## calcite-type scandium borate (space group R-3c)
the Wannier-Mott model (on r2SCAN's masses and permittivity) results
excitonic binding energy EB from the Mott–Wannier model: 0.828 eV
Wannier-Mott exciton radius: 2.4 Å